Computed values

At the HSE06 level, N on O's site next to a vacancy of In in InGaZnO4 (space group P2/m) (an ordered alloy) shows an E$_b$ for N$_{\mathrm{O}}^{×}$ + V$_{\mathrm{In}}$′′′ -> (N$_{\mathrm{O}}$-V$_{\mathrm{In}}$)′′′ (positive if bound) of -0.19 eV.
According to r2SCAN, an Al–C defect pair (Al$_{\mathrm{B}}$–C$_{\mathrm{B}}$) in hexagonal BN has an E$_b$ for Al$_{\mathrm{B}}^{×}$ + C$_{\mathrm{B}}^{•}$ -> (Al$_{\mathrm{B}}$-C$_{\mathrm{B}}$)$^{•}$ (positive if bound) of 0.41 eV, an E$_b$ for Al$_{\mathrm{B}}^{×}$ + C$_{\mathrm{B}}^{×}$ -> (Al$_{\mathrm{B}}$-C$_{\mathrm{B}}$)$^{×}$ (positive if bound) of 0.17 eV and an E$_b$ for Al$_{\mathrm{B}}$′ + C$_{\mathrm{B}}^{×}$ -> (Al$_{\mathrm{B}}$-C$_{\mathrm{B}}$)′ (positive if bound) of 0.54 eV.
At the HSE06 level, a La–Mg defect pair (La$_{\mathrm{Hf}}$–Mg$_{\mathrm{Hf}}$) in polar orthorhombic HfO$_2$ (space group Pca2$_1$) (remark: the host may rearrange around Mg_Hf(0)) shows an E$_b$ for neutral defects (positive if bound) of 1.23 eV.
According to HSE06, a C–C defect pair (C$_{\mathrm{Ga}}$–C$_{\mathrm{Ga}}$) in alpha-GaN has an E$_b$ for C$_{\mathrm{Ga}}^{•}$ + C$_{\mathrm{Ga}}^{••}$ -> (C$_{\mathrm{Ga}}$-C$_{\mathrm{Ga}}$)$^{•••}$ (positive if bound) of 0.95 eV, an E$_b$ for C$_{\mathrm{Ga}}^{•}$ + C$_{\mathrm{Ga}}^{•}$ -> (C$_{\mathrm{Ga}}$-C$_{\mathrm{Ga}}$)$^{••}$ (positive if bound) of 0.90 eV, an E$_b$ for C$_{\mathrm{Ga}}^{•}$ + C$_{\mathrm{Ga}}^{•}$ + e⁻ -> (C$_{\mathrm{Ga}}$-C$_{\mathrm{Ga}}$)$^{•}$ (positive if bound) of 1.60 eV, an E$_b$ for C$_{\mathrm{Ga}}^{•}$ + C$_{\mathrm{Ga}}^{•}$ + 2 e⁻ -> (C$_{\mathrm{Ga}}$-C$_{\mathrm{Ga}}$)$^{×}$ (positive if bound) of 2.17 eV, an E$_b$ for C$_{\mathrm{Ga}}^{•}$ + C$_{\mathrm{Ga}}^{•}$ + 3 e⁻ -> (C$_{\mathrm{Ga}}$-C$_{\mathrm{Ga}}$)′ (positive if bound) of 2.57 eV and an E$_b$ for C$_{\mathrm{Ga}}^{•}$ + C$_{\mathrm{Ga}}^{•}$ + 4 e⁻ -> (C$_{\mathrm{Ga}}$-C$_{\mathrm{Ga}}$)′′ (positive if bound) of 2.66 eV.
According to r2SCAN, a C–Sb defect pair (C$_{\mathrm{Si}}$–Sb$_{\mathrm{Si}}$) in zinc-blende SiGe (ordered arrangement of the alloy atoms) (remark: C_Si–Sb_Si(+1) can rearrange into a lower defect; C_Si(0) can rearrange into a lower defect) has an E$_b$ for C$_{\mathrm{Si}}^{×}$ + Sb$_{\mathrm{Si}}^{•}$ -> (C$_{\mathrm{Si}}$-Sb$_{\mathrm{Si}}$)$^{•}$ (positive if bound) of 0.09 eV.
At the r2SCAN level, a N–N defect pair (N$_{\mathrm{O}}$–N$_{\mathrm{O}}$) in quartz (SiO$_2$) (space group P3$_2$21) shows an E$_b$ for N$_{\mathrm{O}}^{×}$ + N$_{\mathrm{O}}^{•}$ -> (N$_{\mathrm{O}}$-N$_{\mathrm{O}}$)$^{•}$ (positive if bound) of 1.94 eV, an E$_b$ for N$_{\mathrm{O}}$′ + N$_{\mathrm{O}}^{×}$ -> (N$_{\mathrm{O}}$-N$_{\mathrm{O}}$)′ (positive if bound) of 0.38 eV and an E$_b$ for N$_{\mathrm{O}}$′ + N$_{\mathrm{O}}$′ -> (N$_{\mathrm{O}}$-N$_{\mathrm{O}}$)′′ (positive if bound) of -0.84 eV.
At the r2SCAN level, a La–Cu defect pair (La$_{\mathrm{Al}}$–Cu$_{\mathrm{i}}$) in corundum (Al$_2$O$_3$) shows an E$_b$ for La$_{\mathrm{Al}}^{×}$ + Cu$_{\mathrm{i}}^{•••}$ -> (La$_{\mathrm{Al}}$-Cu$_{\mathrm{i}}$)$^{•••}$ (positive if bound) of 0.42 eV and an E$_b$ for La$_{\mathrm{Al}}^{×}$ + Cu$_{\mathrm{i}}^{•}$ -> (La$_{\mathrm{Al}}$-Cu$_{\mathrm{i}}$)$^{•}$ (positive if bound) of 0.34 eV.
According to HSE06, Cl on O's site next to N on O's site in monoclinic ZrO2 (space group P21/c) (remark: Cl_O–N_O(+6) may not be converged; the host may rearrange around Cl_O(+3)) has an E$_b$ for Fermi level at the host's own trapped hole's level (positive if bound) of -0.71 eV.